Simulation summary

Crystal	Space group	Theory	Remark	Magnetic moment [μB per formula unit]
KEuGeS₄	#4	GGA-PBEsol	-	6.03
ReFeNi₂	#2	r²SCAN	the magnetic order is undecided	4.17
DyRuSi₂	#11	r²SCAN	4f moments left out	0.00
CdMnSe₂	#156	LDA	other calculations of this phase find no net moment	5.0
Lu₃SiC	#63	r²SCAN	the magnetic order is undecided	0.00
Sr₂Bi₂O₅	#11	r2SCANh	-	0.00
Ti₄NbN₃	#194	r²SCAN	-	0.00
La2TiFeO6	P4/mmm	GGA-PBEsol	another spin order may be lower	3.08
MoSbF₈	#12	r2SCAN+U	-	0.00
Na₃AlF₆	#14	r2SCAN+rVV10	-	0.00
Ba₂NiAlN₃	#63	r²SCAN	-	0.00
MnTl₁₂	#204	HSE	another spin order may be lower	4.59